Sr3VO6 (Cmc21)
functional: r²SCAN, with HSE06's ε∞
highest vibration at Γ, with the longitudinal shift: 863 cm⁻¹
static birefringence: 0.95

CuMg2V2O8 (P21/c)
functional: r²SCAN+U, with HSE06's ε∞
highest vibration at Γ, with the longitudinal shift: 983 cm⁻¹
static birefringence: 0.307